Simulation summary

* K4WO4Te (Pm): r²SCAN+rVV10 cell volume (Z = 1) 246.0 Å³
* antiperovskite ZnCo3C: PBE cell volume (Z = 1) 51.72 Å³
* Mg2SbSe2 (P63/mmc, no. 194): PBE+D3(BJ) cell volume (Z = 2) 240.7 Å³
* cobalt diboride (Pmmn, no. 59): SG4 cell volume 45.56 Å³, number of atoms in the cell 6, volume per atom 7.593 Å³
* Sc4SeS2 (R-3m, no. 166): r²SCAN cell volume (hexagonal axes) 415.8 Å³, number of atoms in the cell 21
* Pd2Se3 (Cmcm, no. 63): r²SCAN+rVV10 cell volume (20 atoms) 456.6 Å³
* Mn2ZnAs2 (P-3m1, no. 164): PBEsol cell volume (5 atoms) 83.50 Å³
* Zn2TiGeO6 (R3, no. 146): HSE06 cell volume (hexagonal axes) 294.6 Å³, number of atoms in the cell 30, volume per atom 9.821 Å³
* Zn4P2S (P43212, no. 96): r²SCAN+rVV10 cell volume 520.0 Å³, number of formula units Z 4
* bismuth manganite (R3c, no. 161): r²SCAN+rVV10 cell volume (hexagonal axes, 30 atoms) 362.7 Å³, volume per atom 12.09 Å³
* HfZrN2 (P-6m2): PBEsol cell volume 46.35 Å³, number of formula units Z 1, volume per atom 11.59 Å³
* Sc3Mg2Rh (Cmmm, no. 65): r²SCAN cell volume 498.0 Å³, number of atoms in the cell 24, volume per atom 20.75 Å³
* CeNiZn (P-62m): r²SCAN cell volume 162.1 Å³, number of atoms in the cell 9
* B1 yttrium monosulfide: TPSS cell volume (8 atoms) 168.3 Å³
* fluorite cadmium fluoride (Fm-3m, no. 225): r²SCAN cell volume 156.5 Å³, number of atoms in the cell 12
* BaMgSi (P4/nmm, no. 129): LAK cell volume (6 atoms) 171.6 Å³